{"formula": "tetragonal Nb5Si3", "sg": "I4/mcm, #140", "case": "dilute Ca impurity", "xc": "r2SCAN", "enthalpy of dissolution per Ca atom [eV]": 1.10, "Ca solution enthalpy at saturation [eV]": 1.83, "Ca solute misfit volume ΔV [Å^3]": 8.6}